DFT-r2SCAN gives Bi2(SeO4)3 (R-3, no. 148) a conventional cell volume (hexagonal axes, 102 atoms) of 1920 Å³.
DFT-PBE predicts that K3PBr6 (Fm-3m, no. 225) has a conventional cell volume (40 atoms) of 1473 Å³.
r²SCAN+rVV10 gives FrTaSiS5 (P-1, no. 2) a conventional cell volume of 417.8 Å³ and a number of atoms in the cell of 16.
r²SCAN+rVV10 predicts that Ba2Al2I (P63/mmc) has a conventional cell volume of 360.4 Å³ and a number of atoms in the cell of 10.
PBE+D3(BJ) gives GaSbTe3 (R3m, no. 160) a conventional cell volume (hexagonal axes) of 428.7 Å³, a number of formula units Z of 3 and a volume per atom of 28.58 Å³.
SevenNet-0 (machine-learned potential) gives Y2H2O2SeS (Pm) a conventional cell volume of 148.5 Å³ and a number of atoms in the cell of 8.
DFT-r2SCAN predicts that cobalt ditelluride (Pbcn, no. 60) has a conventional cell volume (Z = 4) of 267.4 Å³ and a volume per atom of 22.28 Å³.
MACE-MPA-0+D3(BJ) (machine-learned potential) gives Cd3PbTa4O14 (R-3m, no. 166) a conventional cell volume (hexagonal axes) of 878.0 Å³ and a number of atoms in the cell of 66.
MACE-MPA-0 (machine-learned potential) predicts that MgY2Au (P4/mmm, no. 123) has a conventional cell volume of 101.4 Å³, a number of formula units Z of 1 and a volume per atom of 25.36 Å³.
DFT-r2SCAN predicts that Mg2ZnCd3SeSTe4 (Cm) has a conventional cell volume of 730.6 Å³, a number of formula units Z of 2 and a volume per atom of 30.44 Å³.
CAM-B3LYP+SOC predicts that In2Ga2AlAs5 (R3m, no. 160) has a conventional cell volume (hexagonal axes) of 749.1 Å³ and a number of atoms in the cell of 30.
DFT-r2SCAN predicts that La4Cu2O (I4/mmm, no. 139) has a conventional cell volume of 357.7 Å³ and a number of atoms in the cell of 14.
r²SCAN+rVV10 predicts that CsKPdP2 (Cmcm, no. 63) has a conventional cell volume (20 atoms) of 551.0 Å³.
DFT-r2SCAN gives WCu12 (Im-3, no. 204) a conventional cell volume of 326.0 Å³, a number of formula units Z of 2 and a volume per atom of 12.54 Å³.
DFT-PBEsol gives lanthanum scandium oxide (P2/m, no. 10) a conventional cell volume (Z = 2) of 137.9 Å³.
LAK predicts that CaZn2P2 (P-3m1, no. 164) has a conventional cell volume (5 atoms) of 97.75 Å³.
MACE-MPA-0 (machine-learned potential) gives strontium orthogermanate (Fddd, no. 70) a conventional cell volume (56 atoms) of 932.2 Å³.
r²SCAN+rVV10+SOC gives YInSe2 (R3m) a conventional cell volume (hexagonal axes) of 338.7 Å³, a number of atoms in the cell of 12 and a volume per atom of 28.23 Å³.
DFT-r2SCAN predicts that KNaLaNbO5 (P4/nmm, no. 129) has a conventional cell volume of 277.7 Å³ and a number of atoms in the cell of 18.
PBE+D3(BJ) predicts that Sn3S2Se4 (Cm, no. 8) has a conventional cell volume of 442.2 Å³ and a number of atoms in the cell of 18.
rev-vdW-DF2 predicts that SnTiS3Te (P3m1, no. 156) has a conventional cell volume of 138.6 Å³ and a number of formula units Z of 1.
DFT-PBEsol predicts that Y6Zn2AlIn3 (I4mm) has a conventional cell volume of 571.6 Å³ and a number of formula units Z of 2.
DFT-PBEsol predicts that SnGe4S2Se3 (R3m) has a conventional cell volume (hexagonal axes) of 652.1 Å³ and a number of atoms in the cell of 30.
DFT-r2SCAN predicts that NaGd2Te3 (C2/m, no. 12) has a conventional cell volume of 744.7 Å³ and a number of atoms in the cell of 24.